{"compound": "Tb2HfN2S2", "space_group": "P21/c", "method": "r²SCAN", "degree of elongation of the equilibrium particle shape": 1.03, "ECS flatness": 1.09, "dominant facet family's share of the equilibrium crystal shape (ECS) area [%]": 48, "weighted surface energy γ̄ (Wulff shape) [J/m2]": 0.93, "formation energy at a particle size of 5 nm [eV/atom]": -1.985, "Wulff shape sphericity Ψ": 0.87}
{"compound": "ZnIrF6", "space_group": "No. 148", "method": "r²SCAN", "degree of elongation of the equilibrium particle shape": 1.12, "ECS flatness": 1, "dominant facet family's share of the equilibrium crystal shape (ECS) area [%]": 99, "weighted surface energy γ̄ (Wulff shape) [J/m2]": 0.34, "formation energy at a particle size of 5 nm [eV/atom]": -1.975, "Wulff shape sphericity Ψ": 0.81}
{"compound": "EuGa2H2", "space_group": "No. 164", "method": "r²SCAN", "degree of elongation of the equilibrium particle shape": 1, "ECS flatness": 1.23, "dominant facet family's share of the equilibrium crystal shape (ECS) area [%]": 45, "weighted surface energy γ̄ (Wulff shape) [J/m2]": 0.90, "formation energy at a particle size of 5 nm [eV/atom]": -0.418, "{0001} Wulff area fraction [%]": 9}